Calculated properties

AgIrF6 [R-3], (11-20) surface, ending in F over F | r2SCAN | isotropic part of the surface stress tensor (positive for tension) 0.2 N/m
(101̄1) AlB2-type scandium diboride surface, outermost layer B, subsurface Sc | r2SCAN | isotropic part of the surface stress tensor (positive for tension) 1.8 N/m